Simulation summary

At the r2SCAN+U level, Ca<sub>8</sub>Fe<sub>5</sub>W<sub>3</sub>O<sub>24</sub> (#2) shows a log moment slope with log volume of 0.01 and a hydrostatic bulk modulus of 164 GPa. According to r2SCAN, Sr3Rh2O6 (R-3c) (at 600 K) has a lattice thermal conductivity of 2.6 W/(m K), an isotopically pure lattice thermal conductivity of 2.6 W/(m K), a lattice thermal conductivity in 100 nm grains of 2.3 W/(m K), a lattice thermal diffusivity of 0.90 mm²/s, an isochoric heat capacity of 2.93 MJ/(m³ K) and a heat capacity weighted anharmonic linewidth percent of frequency of 5.6. According to r2SCAN+rVV10, Ca<sub>2</sub>ZrSe<sub>4</sub> (#55) has an electron density of states mass of 1.3 m_e, an effective density of conduction states at 300 K of 3.6e+19 per cm³, a distance to the next conduction band of 0.00 eV, a hole mass of 0.81 m_e, a hole density of states mass of 0.83 m_e and an effective density of valence states at 300 K of 1.9e+19 per cm³. At the HSE06 level, AgTaCl6 (R-3) (at 1.5 GPa) (remark: without LO-TO splitting) shows a highest zone-center phonon frequency of 389 cm⁻¹.